Computed values

Task: estimate the r²SCAN result for Sn$_{4}$Zr$_{3}$HfO$_{12}$ [Pc].
Answer: volume of the unit cell (40 atoms) 598.0 Å³